Computed values

Task: estimate the r2SCAN+rVV10 result for Cs₂CaScI₆ (P6₃/mmc, No. 194).
Answer: relative mass loss Δm/m0 for the first I removal step 22.8 %